With r²SCAN, we obtain for SbSc2Te [R-3m] a unit cell volume (hexagonal axes) of 306.6 Å³ and a number of atoms in the cell of 12. Calculations on CaTiO2Cl2 [Pmm2] with vdW-DF-cx yield a unit cell volume (Z = 1) of 111.1 Å³. Calculations on NaInSe2 [R-3m] with PET-OMat-S (machine-learned potential) yield a unit cell volume (hexagonal axes, Z = 3) of 299.6 Å³ and a volume per atom of 24.97 Å³. With rev-vdW-DF2, we obtain for Hf3Se4Te2 [P-3m1] a unit cell volume (Z = 1) of 244.8 Å³. With PET-MAD-S 1.6+D3(BJ) (machine-learned potential), we obtain for InN2Y [Cm] a unit cell volume (Z = 6) of 321.7 Å³. With r²SCAN, we obtain for NiRh2Ti [P6_3/mmc] a unit cell volume (Z = 6) of 317.8 Å³ and a volume per atom of 13.24 Å³. Calculations on Ca32N32SnTi7 [P1] with r²SCANh yield a unit cell volume of 1133 Å³ and a number of atoms in the cell of 72. With r²SCAN, we obtain for Co5GaAl4 [P4/mmm] a unit cell volume of 113.0 Å³ and a number of atoms in the cell of 10. Calculations on Ba3P4Tl2 [C2/c] with SevenNet-0 (machine-learned potential) yield a unit cell volume (Z = 4) of 1154 Å³ and a volume per atom of 32.04 Å³. Calculations on Sr4PI5 [C2/m] with r²SCAN yield a unit cell volume (20 atoms) of 833.8 Å³. Calculations on URh3B2 [P6/mmm] with r²SCAN yield a unit cell volume of 79.08 Å³ and a number of formula units Z of 1. Calculations on AgKSSeZn [P-1] with PET-MAD-S 1.6 (machine-learned potential) yield a unit cell volume of 256.9 Å³ and a number of formula units Z of 2. Calculations on Co8TiMn3Ga4 [Pm-3m] with PBEsol yield a unit cell volume of 181.8 Å³ and a number of formula units Z of 1. With LDA, we obtain for AgGa2SnSr [Imm2] a unit cell volume (Z = 2) of 220.6 Å³ and a volume per atom of 22.06 Å³. Calculations on KNa2BN2 [I4/mmm] with r²SCAN yield a unit cell volume of 181.8 Å³ and a number of formula units Z of 2. With MACE-MPA-0 (machine-learned potential), we obtain for Pt2Ge [P63/mmc] (remark: doubtful: it relaxed to a cell whose proportions differ from the given one's by over 8%) a unit cell volume (6 atoms) of 93.98 Å³ and a volume per atom of 15.66 Å³. With r²SCAN, we obtain for Co5Al [Cmmm] a unit cell volume (Z = 2) of 135.0 Å³. With r²SCAN+rVV10, we obtain for BaBiO6SnTa [Cm] a unit cell volume of 318.1 Å³ and a number of formula units Z of 2. With MACE-MPA-0 (machine-learned potential), we obtain for La3Ni2Au [P4/mmm] a unit cell volume of 144.1 Å³ and a number of formula units Z of 1. Calculations on FTeY [Cmcm] with r²SCAN yield a unit cell volume of 298.3 Å³ and a number of formula units Z of 4. With r²SCAN, we obtain for Al4Ca2NiSi2 [I4/mmm] a unit cell volume (Z = 2) of 335.0 Å³. Calculations on Ag8Ca2HgZn [P-6m2] with PET-MAD-S 1.6 (machine-learned potential) yield a unit cell volume of 251.1 Å³, a number of atoms in the cell of 12 and a volume per atom of 20.93 Å³. With HISS+SOC, we obtain for Ti4PAsBiSb [P2/m] a unit cell volume (Z = 1) of 149.1 Å³. With r²SCAN, we obtain for SrCaZn2Sn2 [P3m1] (remark: doubtful: it relaxed to a cell whose proportions differ from the given one's by over 8%) a unit cell volume of 159.3 Å³ and a number of formula units Z of 1.